According to r2SCAN with HSE06 band edges, C on P's site in BaP8 in P-1 (site 2i at 0.1 0.73 0.96) has an emission width at 300 K (electron capture at charge 0) of 0.27 eV. At the PBEsol level, trigonal LiTlGeF$_{6}$ in P312 shows an elastic Debye temperature of 217.1 K. According to r2SCAN+rVV10 with HSE06 band edges, S replacing Cl (S$_{\mathrm{Cl}}$) in cubic rubidium hexachloroplatinate in Fm$\bar{3}$m (defect formation energy minimized over growth conditions) has a formation energy with Fermi level in mid gap of 2.11 eV. According to r²SCAN, La2Ni2Rh in Immm has a states at the Fermi level per eV per atom of its element (La 5d) of 0.70, a states at the Fermi level per eV per atom of its element (La 4f) of 0.085, a states at the Fermi level per eV per atom of its element (Ni 3d) of 0.72 and a states at the Fermi level per eV per atom of its element (Rh 4d) of 0.60. According to r2SCAN+rVV10, trigonal InSnSe in P$\bar{3}$m1 (absolute temperature 300 K) has a median free path (heat carriers) of 34 nm, a median speed (heat carriers) of 1.5 km/s and a median lifetime (heat carriers) of 21 ps. According to r2SCAN+rVV10, C12H20MnN6O8S2 in C2/m has an electron density of states mass of 3.8 m_e, an effective density of conduction states at 300 K of 1.9e+20 per cm³, a distance to the next conduction band of its spin of 0.13 eV, a distance to the conduction bottom of the other spin of 0.01 eV, a hole mass of 14 m_e and a hole density of states mass of 8.6 m_e. According to PBEsol, monoclinic Au$_{4}$PdIn in C2/m has a volume of 17.1 Å³/atom. According to r2SCAN+rVV10, Y5Sb4Te in Immm has a plasma frequency of 3.09 eV, a rms Fermi velocity of 7.19 ×10⁵ m/s, a resistivity times mean free path of 38.4 ×10⁻¹⁶ Ω m², a lowest plasma frequency of 2.84 eV, a highest plasma frequency of 3.36 eV and a resistivity times mean free path along best axis of 32.3 ×10⁻¹⁶ Ω m².